DFT results

Q: What does r²SCAN+SOC give for electrons in tetragonal Rb2TeBr6 in I4/m?
A: The Seebeck coefficient at 300 K (doping 1e+18 per cm³) is -530 μV/K, the Seebeck coefficient at 300 K (doping 1e+19 per cm³) is -334 μV/K, the Seebeck coefficient at 300 K (doping 1e+20 per cm³) is -153 μV/K and the Seebeck coefficient at 300 K (doping 1e+21 per cm³) is -42 μV/K.

Q: What does HSE06+SOC give for mobile electrons in MoO2Br2 (molybdenum dibromide dioxide) in Cc, monoclinic?
A: The Seebeck coefficient at 300 K (doping 1e+18 per cm³) is -574 μV/K, the Seebeck coefficient at 300 K (doping 1e+19 per cm³) is -376 μV/K, the Seebeck coefficient at 300 K (doping 1e+20 per cm³) is -179 μV/K and the Seebeck coefficient at 300 K (doping 1e+21 per cm³) is -59 μV/K.

Task: estimate the HSE06+SOC result for p-type transport in YAgMo2O8 (silver yttrium molybdate) in C2/m, monoclinic.
Answer: Seebeck coefficient at 300 K (doping 1e+18 per cm³) 679 μV/K, Seebeck coefficient at 300 K (doping 1e+19 per cm³) 480 μV/K, Seebeck coefficient at 300 K (doping 1e+20 per cm³) 282 μV/K and Seebeck coefficient at 300 K (doping 1e+21 per cm³) 92 μV/K

Task: estimate the HSE06+SOC result for electrons in C4H6N11NaO2 in C2/c.
Answer: Seebeck coefficient at 300 K (doping 1e+18 per cm³) -693 μV/K, Seebeck coefficient at 300 K (doping 1e+19 per cm³) -494 μV/K, Seebeck coefficient at 300 K (doping 1e+20 per cm³) -297 μV/K and Seebeck coefficient at 300 K (doping 1e+21 per cm³) -112 μV/K

Task: estimate the HSE06+SOC result for mobile electrons in Y4MgSe7 in Cm, monoclinic.
Answer: Seebeck coefficient at 300 K (doping 1e+18 per cm³) -447 μV/K, Seebeck coefficient at 300 K (doping 1e+19 per cm³) -254 μV/K and Seebeck coefficient at 300 K (doping 1e+20 per cm³) -92 μV/K

Q: What does DFT-HSE06 give for p-type transport in TmAgTe2 in P-421m, tetragonal?
A: The Seebeck coefficient at 300 K (doping 1e+18 per cm³) is 369 μV/K, the Seebeck coefficient at 300 K (doping 1e+19 per cm³) is 182 μV/K, the Seebeck coefficient at 300 K (doping 1e+20 per cm³) is 66 μV/K and the Seebeck coefficient at 300 K (doping 1e+21 per cm³) is 38 μV/K.

Task: estimate the HSE06+SOC result for p-type transport in BaMg2Se3 in Immm, orthorhombic.
Answer: Seebeck coefficient at 300 K (doping 1e+18 per cm³) 400 μV/K, Seebeck coefficient at 300 K (doping 1e+19 per cm³) 211 μV/K, Seebeck coefficient at 300 K (doping 1e+20 per cm³) 72 μV/K and Seebeck coefficient at 300 K (doping 1e+21 per cm³) 74 μV/K

Q: What does DFT-HSE06 give for p-type transport in zircon terbium vanadate?
A: The Seebeck coefficient at 300 K (doping 1e+18 per cm³) is 723 μV/K, the Seebeck coefficient at 300 K (doping 1e+19 per cm³) is 525 μV/K, the Seebeck coefficient at 300 K (doping 1e+20 per cm³) is 329 μV/K and the Seebeck coefficient at 300 K (doping 1e+21 per cm³) is 153 μV/K.

Task: estimate the HSE06+SOC result for mobile electrons in CsZn2HP2O8 in Cmce, orthorhombic.
Answer: Seebeck coefficient at 300 K (doping 1e+18 per cm³) -405 μV/K, Seebeck coefficient at 300 K (doping 1e+19 per cm³) -214 μV/K and Seebeck coefficient at 300 K (doping 1e+20 per cm³) -69 μV/K

Task: estimate the HSE06+SOC result for p-type transport in vacancy-ordered double perovskite cesium zirconium chloride.
Answer: Seebeck coefficient at 300 K (doping 1e+18 per cm³) 735 μV/K, Seebeck coefficient at 300 K (doping 1e+19 per cm³) 537 μV/K, Seebeck coefficient at 300 K (doping 1e+20 per cm³) 341 μV/K and Seebeck coefficient at 300 K (doping 1e+21 per cm³) 153 μV/K

Task: estimate the r²SCAN+SOC result for p-type transport in orthorhombic silicon disulfide.
Answer: Seebeck coefficient at 300 K (doping 1e+18 per cm³) 640 μV/K, Seebeck coefficient at 300 K (doping 1e+19 per cm³) 442 μV/K, Seebeck coefficient at 300 K (doping 1e+20 per cm³) 249 μV/K and Seebeck coefficient at 300 K (doping 1e+21 per cm³) 78 μV/K

Task: estimate the r²SCAN+SOC result for p-type transport in AgAlTe2 (silver aluminum telluride) in I-42d, tetragonal.
Answer: Seebeck coefficient at 300 K (doping 1e+18 per cm³) 414 μV/K, Seebeck coefficient at 300 K (doping 1e+19 per cm³) 231 μV/K, Seebeck coefficient at 300 K (doping 1e+20 per cm³) 111 μV/K and Seebeck coefficient at 300 K (doping 1e+21 per cm³) 43 μV/K

Task: estimate the HSE06+SOC result for electrons in RbScCr2O8 in C2/m.
Answer: Seebeck coefficient at 300 K (doping 1e+18 per cm³) -572 μV/K, Seebeck coefficient at 300 K (doping 1e+19 per cm³) -375 μV/K, Seebeck coefficient at 300 K (doping 1e+20 per cm³) -188 μV/K and Seebeck coefficient at 300 K (doping 1e+21 per cm³) -66 μV/K

Task: estimate the HSE06+SOC result for mobile electrons in AgCuHgSnTe4 in I-4, tetragonal.
Answer: Seebeck coefficient at 300 K (doping 1e+18 per cm³) -173 μV/K, Seebeck coefficient at 300 K (doping 1e+19 per cm³) -119 μV/K and Seebeck coefficient at 300 K (doping 1e+20 per cm³) -44 μV/K

Q: What does r²SCAN+SOC give for mobile electrons in KYGeS4 in P21, monoclinic?
A: The Seebeck coefficient at 300 K (doping 1e+18 per cm³) is -621 μV/K, the Seebeck coefficient at 300 K (doping 1e+19 per cm³) is -424 μV/K, the Seebeck coefficient at 300 K (doping 1e+20 per cm³) is -233 μV/K and the Seebeck coefficient at 300 K (doping 1e+21 per cm³) is -66 μV/K.

Q: What does r²SCAN+SOC give for mobile electrons in Ag2SeO4 (silver selenate) in Fddd, orthorhombic (remark: The undoped crystal's own electrons and holes change the coefficient by 10 μV/K or more up to 10¹⁸ per cm³ at 900 K, and the second set's often at heavier doping and lower temperature too. Those values hang on the gap, and on giving electrons and holes the same relaxation time. r2SCAN usually makes a gap too narrow. HSE06 gives these bands a gap of 2.16 eV)?
A: The Seebeck coefficient at 300 K (doping 1e+18 per cm³) is -364 μV/K, the Seebeck coefficient at 300 K (doping 1e+19 per cm³) is -178 μV/K and the Seebeck coefficient at 300 K (doping 1e+20 per cm³) is -52 μV/K.

Task: estimate the r²SCAN+SOC result for holes in Mo3Se4S2 in P3m1 (remark: The undoped crystal's own electrons and holes change the coefficient by 10 μV/K or more up to 10¹⁸ per cm³ at 600 K and up to 10¹⁹ at 900 K, and the second set's often at heavier doping and lower temperature too. Those values, of which some even have their sign reversed, hang on the gap, and on giving electrons and holes the same relaxation time. r2SCAN usually makes a gap too narrow. HSE06 gives these bands a gap of 0.83 eV).
Answer: Seebeck coefficient at 300 K (doping 1e+18 per cm³) 507 μV/K, Seebeck coefficient at 300 K (doping 1e+19 per cm³) 313 μV/K, Seebeck coefficient at 300 K (doping 1e+20 per cm³) 148 μV/K and Seebeck coefficient at 300 K (doping 1e+21 per cm³) 51 μV/K

Q: What does HSE06+SOC give for p-type transport in C3H4AgN3 in Pna21, orthorhombic?
A: The Seebeck coefficient at 300 K (doping 1e+18 per cm³) is 722 μV/K, the Seebeck coefficient at 300 K (doping 1e+19 per cm³) is 524 μV/K, the Seebeck coefficient at 300 K (doping 1e+20 per cm³) is 325 μV/K and the Seebeck coefficient at 300 K (doping 1e+21 per cm³) is 123 μV/K.

Task: estimate the r²SCAN+SOC result for mobile electrons in Ca2AlTaO6 in P21/c, monoclinic.
Answer: Seebeck coefficient at 300 K (doping 1e+18 per cm³) -587 μV/K, Seebeck coefficient at 300 K (doping 1e+19 per cm³) -391 μV/K, Seebeck coefficient at 300 K (doping 1e+20 per cm³) -212 μV/K and Seebeck coefficient at 300 K (doping 1e+21 per cm³) -89 μV/K

Q: What does HSE06+SOC give for p-type transport in WMo2Te6 in P3m1, trigonal?
A: The Seebeck coefficient at 300 K (doping 1e+18 per cm³) is 390 μV/K, the Seebeck coefficient at 300 K (doping 1e+19 per cm³) is 193 μV/K, the Seebeck coefficient at 300 K (doping 1e+20 per cm³) is 37 μV/K and the Seebeck coefficient at 300 K (doping 1e+21 per cm³) is 41 μV/K.

Task: estimate the HSE06+SOC result for p-type transport in La3YO6 in R-3, rhombohedral (remark: The holes are so heavy that they may hop rather than move in bands, which the calculation assumes).
Answer: Seebeck coefficient at 300 K (doping 1e+18 per cm³) 793 μV/K, Seebeck coefficient at 300 K (doping 1e+19 per cm³) 594 μV/K, Seebeck coefficient at 300 K (doping 1e+20 per cm³) 396 μV/K and Seebeck coefficient at 300 K (doping 1e+21 per cm³) 195 μV/K

Q: What does r²SCAN+SOC give for mobile electrons in Y2Cu2O2SeS in P4mm, tetragonal?
A: The Seebeck coefficient at 300 K (doping 1e+18 per cm³) is -364 μV/K, the Seebeck coefficient at 300 K (doping 1e+19 per cm³) is -179 μV/K and the Seebeck coefficient at 300 K (doping 1e+20 per cm³) is -56 μV/K.

Task: estimate the r²SCAN+SOC result for electrons in Cd2TeS in I-42d.
Answer: Seebeck coefficient at 300 K (doping 1e+18 per cm³) -224 μV/K, Seebeck coefficient at 300 K (doping 1e+19 per cm³) -77 μV/K and Seebeck coefficient at 300 K (doping 1e+20 per cm³) -22 μV/K

Q: What does r²SCAN+SOC give for mobile electrons in ordered ZnTe0.5Se0.5 in I-42d, tetragonal?
A: The Seebeck coefficient at 300 K (doping 1e+18 per cm³) is -225 μV/K, the Seebeck coefficient at 300 K (doping 1e+19 per cm³) is -77 μV/K and the Seebeck coefficient at 300 K (doping 1e+20 per cm³) is -22 μV/K.

Task: estimate the HSE06+SOC result for p-type transport in ZrSiTe (zirconium silicon telluride) in P4/nmm, tetragonal.
Answer: Seebeck coefficient at 300 K (doping 1e+18 per cm³) -5 μV/K, Seebeck coefficient at 300 K (doping 1e+19 per cm³) -5 μV/K, Seebeck coefficient at 300 K (doping 1e+20 per cm³) -6 μV/K and Seebeck coefficient at 300 K (doping 1e+21 per cm³) -9 μV/K

Q: What does r²SCAN+SOC give for mobile electrons in AgMgGaF6 in P-31c, trigonal?
A: The Seebeck coefficient at 300 K (doping 1e+18 per cm³) is -412 μV/K, the Seebeck coefficient at 300 K (doping 1e+19 per cm³) is -219 μV/K and the Seebeck coefficient at 300 K (doping 1e+20 per cm³) is -70 μV/K.

Task: estimate the HSE06+SOC result for p-type transport in MgOs3B4 in Cmcm, orthorhombic.
Answer: Seebeck coefficient at 300 K (doping 1e+18 per cm³) -1 μV/K, Seebeck coefficient at 300 K (doping 1e+19 per cm³) -1 μV/K, Seebeck coefficient at 300 K (doping 1e+20 per cm³) -1 μV/K and Seebeck coefficient at 300 K (doping 1e+21 per cm³) -5 μV/K

Q: What does r²SCAN+SOC give for p-type transport in NaCl-type praseodymium bismuthide (remark: The undoped crystal's own electrons and holes change the coefficient by 10 μV/K or more up to 10²⁰ per cm³ at 300 K, up to 10²¹ at 600 K and up to 10²¹ at 900 K, and the second set's often at heavier doping and lower temperature too. Those values, of which some even have their sign reversed, hang on the overlap, and on giving electrons and holes the same relaxation time. r2SCAN can close a real gap. In the DFT code and without spin-orbit coupling, HSE06 gives these bands no gap)?
A: The Seebeck coefficient at 300 K (doping 1e+18 per cm³) is -13 μV/K, the Seebeck coefficient at 300 K (doping 1e+19 per cm³) is -13 μV/K, the Seebeck coefficient at 300 K (doping 1e+20 per cm³) is -13 μV/K and the Seebeck coefficient at 300 K (doping 1e+21 per cm³) is 14 μV/K.

Task: estimate the HSE06+SOC result for holes in Al4CO4 in Cmc21 (remark: The holes are so heavy that they may hop rather than move in bands, which the calculation assumes).
Answer: Seebeck coefficient at 300 K (doping 1e+18 per cm³) 814 μV/K, Seebeck coefficient at 300 K (doping 1e+19 per cm³) 615 μV/K, Seebeck coefficient at 300 K (doping 1e+20 per cm³) 417 μV/K and Seebeck coefficient at 300 K (doping 1e+21 per cm³) 217 μV/K

Q: What does HSE06+SOC give for p-type transport in Hf2Pd2InBi in I-42d, tetragonal?
A: The Seebeck coefficient at 300 K (doping 1e+18 per cm³) is 572 μV/K, the Seebeck coefficient at 300 K (doping 1e+19 per cm³) is 374 μV/K, the Seebeck coefficient at 300 K (doping 1e+20 per cm³) is 183 μV/K and the Seebeck coefficient at 300 K (doping 1e+21 per cm³) is 50 μV/K.

Task: estimate the r²SCAN+SOC result for p-type transport in BiTiNbO6 in P1, triclinic.
Answer: Seebeck coefficient at 300 K (doping 1e+18 per cm³) 680 μV/K, Seebeck coefficient at 300 K (doping 1e+19 per cm³) 482 μV/K, Seebeck coefficient at 300 K (doping 1e+20 per cm³) 285 μV/K and Seebeck coefficient at 300 K (doping 1e+21 per cm³) 99 μV/K

Task: estimate the HSE06+SOC result for mobile electrons in BaSi2P2 in P42mc, tetragonal.
Answer: Seebeck coefficient at 300 K (doping 1e+18 per cm³) -554 μV/K, Seebeck coefficient at 300 K (doping 1e+19 per cm³) -358 μV/K, Seebeck coefficient at 300 K (doping 1e+20 per cm³) -180 μV/K and Seebeck coefficient at 300 K (doping 1e+21 per cm³) -45 μV/K